Computed values

RPBE gives orthorhombic NbTaTl6O8 in Amm2, no. 38 a cell volume of 722.0 Å³ and a number of atoms in the cell of 32.